Simulation summary

Cs<sub>2</sub>NiO<sub>2</sub> (cesium nickel oxide) in I4/mmm | PBEsol | unit-cell volume: 253.8 Å³ | number of atoms in the cell: 10
Bi6PuO12 in R-3 | r²SCAN | unit-cell volume (hexagonal axes, 57 atoms): 918.8 Å³
V<sub>5</sub>AlC<sub>2</sub> (vanadium aluminum carbide) in Immm | r²SCAN | unit-cell volume: 182.9 Å³ | number of atoms in the cell: 16 | volume per atom: 11.43 Å³
AuAg₁₄Te in Amm2, No. 38 | r²SCAN | unit-cell volume (32 atoms): 575.4 Å³
YGaSe<sub>2</sub> (yttrium gallium selenide) in R3m | MACE-MPA-0 (machine-learned potential) | unit-cell volume (hexagonal axes, Z = 3): 308.7 Å³
zinc-blende SnGe | LDA | unit-cell volume: 218.0 Å³ | number of atoms in the cell: 8
Rb<sub>3</sub>KThSe<sub>4</sub> (rubidium potassium thorium selenide) in P1 | HSE06 | unit-cell volume: 718.9 Å³ | number of atoms in the cell: 18 | volume per atom: 39.94 Å³
TiRhNi4 in F-43m | optB88-vdW | unit-cell volume (Z = 4): 289.7 Å³
Mg<sub>3</sub>Mn<sub>3</sub>Se<sub>2</sub>Te<sub>4</sub> in P3m1 | PBEsol | unit-cell volume: 354.9 Å³ | number of atoms in the cell: 12
In4GaP3Sb2 in R3m | PBEsol | unit-cell volume (hexagonal axes): 835.3 Å³ | number of formula units Z: 3
MoNiCu in P-6m2 | PBEsol | unit-cell volume: 36.48 Å³ | number of formula units Z: 1 | volume per atom: 12.16 Å³
CoSnO<sub>3</sub> (cobalt tin oxide) in R-3 | PBEsol | unit-cell volume (hexagonal axes, 30 atoms): 336.0 Å³